Calculated properties

At the DFT (PBEsol) level, Ba8Pd4TeS3 (#12) shows a unit cell volume (32 atoms) of 1072 Å³.